Q: What does PBEsol give for AlGaI6O18 [P3]?
A: The unit-cell volume is 363.7 Å³ and the number of formula units Z is 1.

Task: estimate the SevenNet-l3i5 (machine-learned potential) result for ordered Cd0.5Hg0.5O [P3m1, trigonal].
Answer: unit-cell volume (4 atoms) 71.28 Å³ and volume per atom 17.82 Å³

Task: estimate the r2SCAN result for Cs2LiTlF6 [Fm-3m, cubic].
Answer: unit-cell volume (Z = 4) 673.6 Å³

Q: What does r2SCAN give for Hf2MoNi [P4/mmm]?
A: The unit-cell volume (Z = 1) is 68.04 Å³.

Q: What does LDA give for alpha-CuV2O6?
A: The unit-cell volume (Z = 1) is 91.98 Å³.

Q: What does PBEsol give for Zr3Ti6C2N [C2/m, monoclinic]?
A: The unit-cell volume (Z = 2) is 364.3 Å³.

Q: What does PET-MAD-S 1.6 (machine-learned potential) give for Sn7Ge3Si2 [P3m1, trigonal]?
A: The unit-cell volume (Z = 1) is 353.8 Å³.

Q: What does r2SCAN give for RbLaP4O12 [P2_1, monoclinic]?
A: The unit-cell volume is 518.0 Å³ and the number of formula units Z is 2.

Q: What does PET-OMat-S (machine-learned potential) give for Hf4NbN5 [Immm, orthorhombic]?
A: The unit-cell volume (20 atoms) is 230.6 Å³.

Task: estimate the LDA result for Ni3In [Pm-3m].
Answer: unit-cell volume 48.64 Å³ and number of formula units Z 1

Q: What does r2SCAN+D4 give for orthorhombic SiS2?
A: The unit-cell volume is 293.7 Å³, the number of formula units Z is 4 and the volume per atom is 24.48 Å³.

Task: estimate the PBEsol result for LaYCu2Al6 [Amm2, orthorhombic].
Answer: unit-cell volume (Z = 2) 370.0 Å³ and volume per atom 18.50 Å³

Task: estimate the PBEsol result for CdHg5S5Se [P3m1, trigonal].
Answer: unit-cell volume 311.7 Å³ and number of formula units Z 1

Q: What does MACE-MPA-0 (machine-learned potential) give for Y5In3O12 [P1]?
A: The unit-cell volume is 275.5 Å³ and the number of atoms in the cell is 20.

Q: What does HSE06 give for Zr5Zn [P-62m, hexagonal]?
A: The unit-cell volume is 132.1 Å³ and the number of formula units Z is 1.

Task: estimate the HSE06 result for Mg3Zn3Te3Se2S [P3m1, trigonal].
Answer: unit-cell volume (12 atoms) 325.6 Å³